Calculated properties

LaEuAlO4 in I4mm by r²SCAN => volume of the unit cell 175.6 Å³, number of atoms in the cell 14